[MS0] V2Pt3Zn (P4/mmm): unit cell volume (Z = 1) = 82.74 Å³
[DFT (r2SCAN)] Zr3ZnC (Pm-3m): unit cell volume = 91.60 Å³, number of formula units Z = 1
[r²SCAN+rVV10] B20 PtAl (P2_13): unit cell volume = 115.3 Å³, number of atoms in the cell = 8
[HSE12] MgAgP (P4/nmm): unit cell volume = 105.9 Å³, number of formula units Z = 2, volume per atom = 17.66 Å³
[DFT (r2SCAN)] Hf4FeRh3 (P4/mmm): unit cell volume = 135.4 Å³, number of formula units Z = 1
[DFT (PBE)] HgAs2O6 (P-31m): unit cell volume (9 atoms) = 109.8 Å³
[r²SCAN+rVV10] CsHS (I4/m): unit cell volume = 604.6 Å³, number of formula units Z = 8
[DFT (r2SCAN)] KLi6PO6 (R-3m): unit cell volume (hexagonal axes, Z = 3) = 361.1 Å³
[DFT (PBEsol)] Mg5Cd3S8 (Cmm2): unit cell volume = 747.0 Å³, number of atoms in the cell = 32
[DFT (PBEsol)] Pd2InSb (P4/mmm): unit cell volume = 72.28 Å³, number of atoms in the cell = 4
[WC] Cd2SSe (R-3m): unit cell volume (hexagonal axes) = 253.5 Å³, number of formula units Z = 3, volume per atom = 21.13 Å³
[DFT (PBEsol)] HfNbN2 (P4/mmm): unit cell volume (Z = 1) = 43.63 Å³